First-principles data

a-Sn₀.₅₃Ga₀.₃₈Zn₀.₀₉O₁.₇₂
functional: DFT-r2SCAN
remark: a learned potential made the glass
static dielectric constant: 13.374

amorphous Sn73Zn20W7 oxide
functional: DFT-r2SCAN
remark: a learned potential made the glass
static dielectric constant: 15.711

amorphous Hf31Ti28Al23Y18 oxide
functional: DFT-r2SCAN
remark: a learned potential made the glass
static dielectric constant: 17.717

a-Ge₃₆Se₅₉Si₅
functional: DFT-r2SCAN
remark: a learned potential made the glass
static dielectric constant: 14.373

a-C₀.₄₄B₀.₃₅Si₀.₂₁ (ρ = 2.629 g/cm³)
functional: DFT-r2SCAN
remark: a learned potential made the glass
static dielectric constant: 12.294

a-B₀.₄₆Si₀.₂₆P₀.₁₈Al₀.₁O₁.₈₁
functional: DFT-r2SCAN
remark: a learned potential made the glass
static dielectric constant: 4.113

a-S₂₉Sb₄₁Te₃₀
functional: DFT-r2SCAN
remark: a learned potential made the glass
static dielectric constant: 35.359

amorphous Ta73Al27 oxide
functional: DFT-r2SCAN
remark: a learned potential made the glass
static dielectric constant: 14.040

a-In₀.₆₅Zn₀.₂₅Hf₀.₁O₁.₄₂₅
functional: DFT-r2SCAN
remark: a learned potential made the glass
static dielectric constant: 15.9

a-Hf₀.₅₆La₀.₄₄OxNy (N/(N+O) = 0.24)
functional: DFT-r2SCAN
remark: a learned potential made the glass
static dielectric constant: 23.316

a-Ge₄₈S₃₇Se₁₅
functional: DFT-r2SCAN
remark: a learned potential made the glass
static dielectric constant: 17.263

a-Si₀.₈₁La₀.₁₉O₁.₉₀₅
functional: DFT-r2SCAN
remark: a learned potential made the glass
static dielectric constant: 6.96